CuRuCa (space group Imma, #74) by r2SCAN -> 450 nm reflectance 59 %, 550 nm reflectance 59 %, 633 nm reflectance 60 %, 650 nm reflectance 61 %